Calculated properties

AlBaGe (space group P-6m2) / rev-vdW-DF2 / cell volume V: 85.88 Å³ / number of atoms in the cell: 3
PtAl (space group P-6m2) / PET-OMat-S (machine-learned potential) / cell volume V: 30.48 Å³ / number of atoms in the cell: 2
C18H14N2O2S2 (space group P21/c) / SevenNet-0+D3(BJ) (machine-learned potential) / cell volume V: 710.9 Å³ / number of formula units Z: 2
wurtzite cuprous chloride (space group P63mc) / GFN1-xTB (tight binding) / cell volume V (Z = 2): 83.66 Å³